tetragonal BiIn2Sn (P4mm, tetragonal) was studied in r²SCAN+rVV10, where its Drude plasma energy ħΩ_p equals 7.33 eV, its square root of the mean-square Fermi velocity equals 10.6 ×10⁵ m/s, its product of electrical resistivity ρ and carrier mean free path λ equals 10.6 ×10⁻¹⁶ Ω m², its minimum plasma energy ħω_p equals 6.34 eV, its max. plasma freq. equals 7.78 eV and its ρ0λ along the best axis equals 9.58 ×10⁻¹⁶ Ω m².
Within r²SCAN, tetragonal Al2SiTi (I4/mmm, tetragonal) is found to have a Drude plasma energy ħΩ_p of 3.74 eV, a square root of the mean-square Fermi velocity of 4.13 ×10⁵ m/s, a product of electrical resistivity ρ and carrier mean free path λ of 15.9 ×10⁻¹⁶ Ω m², a minimum plasma energy ħω_p of 3.67 eV, a max. plasma freq. of 3.88 eV and a ρ0λ along the best axis of 15.6 ×10⁻¹⁶ Ω m².
rhombohedral AuBiLa (R-3m, rhombohedral) was studied in r²SCAN+rVV10, where its Drude plasma energy ħΩ_p equals 2.82 eV, its square root of the mean-square Fermi velocity equals 5.63 ×10⁵ m/s, its product of electrical resistivity ρ and carrier mean free path λ equals 38.2 ×10⁻¹⁶ Ω m², its minimum plasma energy ħω_p equals 2.72 eV, its max. plasma freq. equals 2.87 eV and its ρ0λ along the best axis equals 36.0 ×10⁻¹⁶ Ω m².
Within r²SCAN, tetragonal CaHf2Ir3 (P4/mmm, tetragonal) is found to have a Drude plasma energy ħΩ_p of 4.35 eV, a square root of the mean-square Fermi velocity of 5.49 ×10⁵ m/s, a product of electrical resistivity ρ and carrier mean free path λ of 15.5 ×10⁻¹⁶ Ω m², a minimum plasma energy ħω_p of 3.36 eV, a max. plasma freq. of 5.85 eV and a ρ0λ along the best axis of 9.74 ×10⁻¹⁶ Ω m².